DFT results

Calculations on TaAs in Immm with SevenNet-l3i5 (machine-learned potential) yield a conventional cell volume of 141.8 Å³ and a number of formula units Z of 4. With DFT-PBE, we obtain for MgIr2O4 in Fd-3m a conventional cell volume (Z = 8) of 671.0 Å³.